Simulation summary

According to DFT-r2SCAN, the 99Ru Mössbauer resonance in monoclinic IrNi2Ru2 (No. 11) has a site-averaged isomer shift δIS (rel. to Ru metal) of -0.03 mm/s.
At the DFT-r2SCAN level, the 99Ru Mössbauer resonance in cubic Ge6Ru7Ti4 (No. 229) shows a site-averaged isomer shift δIS (rel. to Ru metal) of -0.26 mm/s.
According to DFT-r2SCAN, the 99Ru Mössbauer resonance in tetragonal AlB2Ru5Sc2 (No. 127) has a site-averaged isomer shift δIS (rel. to Ru metal) of -0.21 mm/s.